Calculated properties

DFT-PBEsol run on WS₂ (space group Pnma) finished: unit cell volume = 211.4 Å³, number of formula units Z = 4